Simulation summary

## Ca5Si2O8(CO3) [P21/c], silicon-site aluminum (AlSi), Wyck. 4e, frac. coords [0.44, 0.22, 0.37]
r²SCAN with HSE06 band edges results
remark: further charges may be stable
ZPL (e⁻ capture at q = 0): 4.73 eV
structural relaxation energy after a defect of charge 0 captures an electron: 1.30 eV
average phonon energy ⟨ħω⟩ for electron trapping at a defect of charge 0: 64 meV
lower-bound Huang-Rhys factor for capture of an electron by the defect with charge 0: 20.4
classical barrier height Eb for radiationless electron capture at defect charge 0: 2.25 eV
peak photon energy emitted if electron capture by the 0 charge state is radiative: 3.43 eV

## YScMgGa [F-43m]
r2SCAN results
ε1 at 633 nm: -0.16
imaginary part of the dielectric constant at a wavelength of 633 nm: 26

## Hf2WAl3 [R-3m], +1.5% [0001] uniaxial strain
AM05 results
atomic volume: 17.3 A^3/atom

## clinopyroxene MgGeO3 [C2/c]
r2SCAN results
root-mean-square displacement of oxygen atoms along a at 298 K: 0.076 Å
r.m.s. amplitude of vibration of oxygen parallel to the b axis at 298 K: 0.076 Å
O c-axis RMS displacement at 298 K: 0.073 Å

## InGaZnO4 [P2/m], Hf on In's site next to Si on Ga's site, an ordered alloy
r2SCAN results
complex binding energy (Hf_In[+1] + Si_Ga[+1] → (Hf_In-Si_Ga)[+2], isolated defects minus complex): -0.12 eV

## alpha-PbO2-type MgH2
r²SCAN + spin-orbit coupling results
Eg (r2SCAN+SOC): 4.29 eV

## YNi5P3 [Cmcm]
r2SCAN results
unscreened Drude plasma frequency ħω_p: 2.66 eV
lowest principal unscreened plasma frequency: 2.55 eV
first (lowest) plasmon energy: 19.05 eV
fraction of incident sunlight absorbed by an opaque specimen: 46 %
visible transmittance T_vis at a film thickness of 10 nm: 27 %
width of the energy range where the principal components of Re ε differ in sign: 0.00 eV

## NiNb2O6 [Pbcn]
rVV10 results
ΔEf: -2.45 eV per atom

## CoSnCl4F2 [P-1]
PBEsol results
polycrystalline shear modulus in the Voigt-Reuss-Hill approximation: 21.43 GPa
modulus of elasticity (Hill average): 52.17 GPa
highest zone-center phonon frequency of the computed cell: 431.1 cm^-1
largest on-site spin moment: 2.458 μB
ΔE_mix vs. R-3 CoSnF6 and R-3 CoSnCl6: 30.70 meV per atom
Poisson's ratio from the Hill-averaged bulk and shear moduli: 0.217

## Y2CuSi2 [C2/m]
r2SCAN results
C11: 168 GPa
C12: 66.3 GPa
C13: 46.4 GPa
C22: 183 GPa
C23: 55.1 GPa
C33: 193 GPa

## Tb3SiBr3 [I4132]
r²SCAN+rVV10 results
DOS(EF): 0.31 per eV per atom

## I41/a ZrGeO4(112) on P63/mmc MoTe2(0001)
r²SCAN+rVV10 results
work of separation W_sep: 0.440 J m⁻²
d_min (film–substrate): 3.06 Å
interface dipole barrier: 0.368 eV